Computed values

## orthorhombic KIn2CrF10 (potassium indium chromium fluoride) (Pmma)
DFT (r2SCAN) results
total spin moment per formula unit: 0.00 μB

## hexagonal Cu3ScS3 (copper scandium sulfide) (P63/mmc)
DFT (r2SCAN) results
total spin moment per formula unit: 0.00 μB

## rhombohedral Ba3Dy4O9 (barium dysprosium oxide) (R32)
DFT (r2SCAN) results
remark: 4f moments left out
total spin moment per formula unit: 0.00 μB

## Cs2Cu2TiSe4 (P42/mcm)
DFT-PBE results
total spin moment per formula unit: 0.00 μB

## cubic Rb2AgNiF6 (rubidium silver nickel fluoride) (Fm-3m)
DFT (r2SCAN) results
total spin moment per formula unit: 1.0 μB

## hexagonal V3SnC2 (vanadium tin carbide) (P63/mmc)
DFT (r2SCAN) results
total spin moment per formula unit: 0.00 μB

## tetragonal Ba8Si (barium silicide) (I4/mmm)
DFT (r2SCAN) results
total spin moment per formula unit: 0.00 μB

## Ca3ErGa2 (P21/m)
DFT (r2SCAN) results
remark: 4f moments left out
total spin moment per formula unit: 0.00 μB

## double perovskite cesium sodium indium chloride
HSEsol results
total spin moment per formula unit: 0.00 μB

## Mg7Th2O11 (P4/nmm)
r2SCAN+U results
total spin moment per formula unit: 0.00 μB

## cubic Ta-Ru-Co-Ga compound Ta6RuCo6Ga16 (Fm-3m)
DFT-PBE results
total spin moment per formula unit: 0.00 μB

## Co2PdPt (P4/mmm)
optB86b-vdW results
total spin moment per formula unit: 4.43 μB

## Mg3TiO5 (R-3m)
r2SCAN+rVV10 results
total spin moment per formula unit: 0.00 μB

## TbOs2Si2 (I4/mmm)
DFT (LDA) results
total spin moment per formula unit: 0.00 μB

## diaspore (aluminium oxyhydroxide) (Pnma)
r2SCAN+rVV10 results
total spin moment per formula unit: 0.00 μB

## orthorhombic Ni2GeSe (Pmma)
r2SCAN+rVV10 results
remark: the magnetic order is undecided
total spin moment per formula unit: 0.00 μB

## tetragonal CdMgSi2P4 (I-4)
DFT (r2SCAN) results
total spin moment per formula unit: 0.00 μB

## orthorhombic Ti3NiB2 (titanium nickel boride) (Amm2)
DFT (r2SCAN) results
total spin moment per formula unit: 0.00 μB

## orthorhombic Sb8O11 (Imm2)
DFT (r2SCAN) results
total spin moment per formula unit: 0.00 μB

## monoclinic Ni-Cu-Au compound Ni8CuAu (C2/m)
DFT (LDA) results
remark: another spin order may be lower
total spin moment per formula unit: 4.26 μB

## Zr3Co2Zn3 (P-62m)
DFT (r2SCAN) results
total spin moment per formula unit: 0.00 μB

## tetragonal RhEuAsH (P4/nmm)
DFT (r2SCAN) results
total spin moment per formula unit: 0.00 μB

## orthorhombic LuRhGe (lutetium rhodium germanide) (Pnma)
r2SCAN+rVV10 results
total spin moment per formula unit: 0.00 μB

## monoclinic sodium yttrium sulfate (C2/m)
r2SCAN+rVV10 results
total spin moment per formula unit: 0.00 μB

## Sc5Ru4Au (P4/mmm)
DFT-PBEsol results
total spin moment per formula unit: 0.00 μB

## rhombohedral CaZrNb2N4 (calcium zirconium niobium nitride) (R-3m)
DFT-PBE results
total spin moment per formula unit: 0.00 μB

## WNiB (P-62m)
DFT (r2SCAN) results
total spin moment per formula unit: 0.00 μB

## BiCu3Fe4O12 (R-3)
DFT (r2SCAN) results
total spin moment per formula unit: 14.0 μB

## Sc9Al3N2 (P-3m1)
DFT (r2SCAN) results
remark: the magnetic order is undecided
total spin moment per formula unit: 1.81 μB

## Gd2Si2O7 (C2/m)
DD-r2SCANH results
remark: other calculations of this phase find no net moment
total spin moment per formula unit: 14.00 μB

## InGa5O3N4 (P63/mmc)
hybrid DFT (HSE06) results
total spin moment per formula unit: 0.00 μB

## monoclinic LiAgFe2S4 (lithium silver iron sulfide) (Pc)
DFT (r2SCAN) results
total spin moment per formula unit: 0.00 μB